At the r2SCAN+U+rVV10 level, In2CrTiF8 (P-1) shows an isochoric specific heat at 298 K of 0.534 J/(g K).
According to r2SCAN+U, MgV2O5 (Cmcm) has an isochoric specific heat at 298 K of 0.697 J/(g K).